Simulation summary

1. 1T-ZrS2 (P-3m1): a model fitted to full electron-phonon transport (PBEsol, on bands fitted to HSE06's) best power factor with electrons, as a mean over directions, by a model fitted to full matrix elements 9.5 μW/(cm K²)